Within r2SCAN+rVV10, C₁₈H₁₆N₁₄O₂Zn in P1̄, triclinic is found to have an elastic constant (C11) of 31.3 GPa, an elastic constant (C12) of 20.1 GPa, an elastic constant (C13) of 19.0 GPa, an elastic constant (C22) of 72.3 GPa, an elastic constant (C23) of 52.6 GPa and an elastic constant (C33) of 62.1 GPa.
Within DFT-r2SCAN, YbCuGe in P6₃/mmc, hexagonal is found to have an elastic constant (C11) of 173 GPa, an elastic constant (C12) of 58.2 GPa, an elastic constant (C13) of 58.8 GPa, an elastic constant (C33) of 60.9 GPa and an elastic constant (C44) of 48.5 GPa.
Within DFT-r2SCAN, ordered SrPd₂As₀.₅P₁.₅ in P4̄m2, tetragonal is found to have an elastic constant (C11) of 146 GPa, an elastic constant (C12) of 75.1 GPa, an elastic constant (C13) of 88.8 GPa, an elastic constant (C33) of 165 GPa, an elastic constant (C44) of 43.6 GPa and an elastic constant (C66) of 30.8 GPa.
Ca₃Ge in Cmcm, orthorhombic was studied in DFT-r2SCAN, where its elastic constant (C11) equals 61.6 GPa, its elastic constant (C12) equals 21.3 GPa, its elastic constant (C13) equals 17.0 GPa, its elastic constant (C22) equals 35.5 GPa, its elastic constant (C23) equals 14.8 GPa and its elastic constant (C33) equals 58.1 GPa.